crystal & space group & theory & remark & magnetic moment per formula unit [μB] \\
\hline
Mn$_2$ZnAl & P4/mmm, tetragonal & PBEsol & other calculations of this phase find no net moment & 5.02 \\